DFT results

| Compound | Space group | Case | Method | Longitudinal modulus, as AMSET was given it [GPa] |
|---|---|---|---|---|
| CuInSiTe4 | I-4 | temperature: 900, bands: hse06, carriers: electrons, doping: 19 | strained cells' stresses (r²SCAN) | 62 |